With G0W0 with spin-orbit coupling, we obtain for CsSbO<sub>2</sub> (space group C2/c) a theoretical bandgap energy of 4.4 eV.
With DFT (PBEsol), we obtain for Sr<sub>2</sub>MnZn<sub>2</sub>As<sub>2</sub>O<sub>2</sub> (space group I4/mmm) a mean spin polarization of the phonon-limited electrical conductivity of 45 %, a maximum spin polarization of the phonon-limited current over all directions of 70 %, an abs(mean current spin polarization), e–ph scattering only of 45 % and a phonon contribution to the resistivity at room temperature along the best-conducting axis of 58.19 micro-ohm cm.
Calculations on BaPdBi intermetallic (space group P-6m2) with r²SCAN+rVV10 yield a reflection dip wavelength λ<sub>dip</sub> of 430 nm and a reflectivity at the dip wavelength of 20 %.
With r²SCAN+rVV10 with HSE06 band edges, we obtain for substitutional Li on the Hg site in HgCd<sub>2</sub>Se<sub>3</sub> (mercury cadmium selenide) (space group Cc) (under the most favorable growth conditions for the defect) an energy of defect formation with the Fermi level at the gap centre of 0.41 eV.
Calculations on amorphous W<sub>0.71</sub>Zr<sub>0.29</sub> with DFT (r2SCAN) (remark: a learned potential made the glass; some cells are partly ordered) yield a KG electrical resistivity at room temperature of 146 micro-ohm cm.
With r²SCAN+U, we obtain for LiAc<sub>3</sub>Cr<sub>2</sub>O<sub>9</sub> (lithium actinium chromium oxide) (space group C2) an n-type DOS effective mass of 18 m0, a CB effective density of states at room temperature of 1.8e+21 cm^-3, a separation between the lowest conduction band and the next one of the same spin of 0.00 eV, a hole effective mass of 7.2 m0, a m<sub>dh</sub>* of 12 m0 and a valence band effective density of states N<sub>v</sub> at room temperature of 1e+21 cm^-3.
With the study of a defect (r²SCAN+rVV10, along one configuration coordinate), we obtain for substitutional Si on the Se site in Zn<sub>3</sub>TeSe<sub>2</sub> (space group Cc) a full width at half height of the defect luminescence band at room temperature of 0.25 eV and a total Huang-Rhys (HR) factor of the defect centre of 8.2.
Calculations on ZnBe<sub>4</sub>Se<sub>5</sub> (zinc beryllium selenide) (space group R3m) with r²SCAN+rVV10 yield a ΔE<sub>f</sub> of -0.9 eV per atom.
Calculations on cubic KCl (110)/monoclinic Cu<sub>2</sub>GeSe<sub>3</sub> (010) with r²SCAN+rVV10 yield an interface separation energy of 0.318 J m-2, a smallest cross-interface atomic separation of 2.28 Å and an interface dipole Δ of -1.20 eV.
Calculations on CsLiTeBr<sub>6</sub> (space group P312) with DFT (PBEsol) yield a Hill-averaged shear modulus G<sub>H</sub> of 4.51 GPa, a VRH Young's modulus of 11.92 GPa, a single-crystal elastic constant C11 of 19.21 GPa, a single-crystal elastic constant C12 of 8.26 GPa, a single-crystal elastic constant C13 of 8.13 GPa and a single-crystal elastic constant C33 of 14.38 GPa.
With DFT (r2SCAN), we obtain for MnNi<sub>3</sub>Ga<sub>2</sub> intermetallic (space group P-3m1) a volume dependence of the magnetic moment, ∂ln m/∂ln V of 0.50 and a bulk modulus B of 168 GPa.
With DFT (r2SCAN), we obtain for ScZn2 (space group P63/mmc) a F<sub>vib</sub>(50 K) of 28 meV per atom, a F<sub>vib</sub>(100 K) of 24 meV per atom, a F<sub>vib</sub>(200 K) of 5 meV per atom, a F<sub>vib</sub>(298 K) of -26 meV per atom, a F<sub>vib</sub>(600 K) of -163 meV per atom and a F<sub>vib</sub>(1000 K) of -405 meV per atom.